Sc2SnTe4 [No. 166] / r2SCAN+rVV10 / magnetic moment per formula unit 0.00 μB
TmPaO4 [No. 123] / r²SCAN (remark: 4f moments left out) / magnetic moment per formula unit 0.00 μB
MnRh6Al5 [No. 65] / r²SCAN / magnetic moment per formula unit 4.69 μB
Co7AuIn4 [P-6m2] / AM05 (remark: another spin order may be lower) / magnetic moment per formula unit 10.14 μB